Calculated properties

Calculations on the (010) face of Fe<sub>3</sub>Si<sub>4</sub> [C2/m] (top layer Fe<sub>3</sub>Si<sub>4</sub>, then Fe<sub>3</sub>Si<sub>4</sub>) with DFT-r2SCAN yield a surface energy of 1.9 J/m².
Calculations on the (110) face of FeC<sub>6</sub>H<sub>2</sub>O<sub>4</sub>N<sub>2</sub>·2H<sub>2</sub>O [P-1] (top layer 2 H, then O and FeC<sub>6</sub>H<sub>2</sub>O<sub>4</sub>N<sub>2</sub>) with r2SCAN+rVV10 yield a surface energy of 0.3 J/m².
With DFT-r2SCAN, we obtain for Ca<sub>2</sub>LaInO [P4/mmm] a states at the Fermi level of 0.14 per eV per atom.
With DFT-HSE06, we obtain for Ti<sub>2</sub>MoRuN<sub>4</sub> [P-6m2] a density of states within about 0.2 eV of the Fermi level of 0.381 states/eV per atom.
With r2SCAN with spin–orbit coupling, we obtain for holes in the valence band of Ga<sub>2</sub>Te<sub>2</sub>S [Imm2] a Seebeck coefficient at 600 K (doping 1e+18 per cm³) of 604 μV/K, a Seebeck coefficient at 600 K (doping 1e+19 per cm³) of 408 μV/K, a Seebeck coefficient at 600 K (doping 1e+20 per cm³) of 234 μV/K and a Seebeck coefficient at 600 K (doping 1e+21 per cm³) of 110 μV/K.
With r2SCAN+rVV10, we obtain for orthorhombic AuSn<sub>4</sub> (010) grown on cubic PbTe (100) a shortest distance across of 2.92 Å.
Calculations on MgSb<sub>2</sub>S<sub>4</sub> [Pnma] with DFT-HSE06 yield a theoretical band gap of 2.0 eV.
With DFT-r2SCAN, we obtain for non-crystalline (La<sub>2</sub>O<sub>3</sub>)<sub>0.512</sub>(HfO<sub>2</sub>)<sub>0.45</sub>(Al<sub>2</sub>O<sub>3</sub>)<sub>0.039</sub> (remark: a learned potential made the glass) a static dielectric constant of 23.531.
With DFT-r2SCAN, we obtain for MnPd8Ge2 [Cm] a nearest neighbours (Pd–Ge) of 2.47 Å and a nearest neighbours (Mn–Pd) of 2.57 Å.
With DFT-r2SCAN, we obtain for RbEu(SO<sub>4</sub>)<sub>2</sub> [C2/c] a volume of 14 Å³ per atom.
Calculations on Y<sub>2</sub>PdPt [P2<sub>1</sub>/m] with DFT-r2SCAN yield an interband ε2 (0.5 eV) of 45, an interband ε2 (0.75 eV) of 45, an interband ε2 (1 eV) of 33, an interband ε2 (1.25 eV) of 26, an interband ε2 (1.5 eV) of 17 and an interband ε2 (2 eV) of 13.
Calculations on KC<sub>3</sub>O<sub>4</sub>N<sub>3</sub> [C2/m] with DFT-r2SCAN yield a formation energy of -0.3 eV per atom.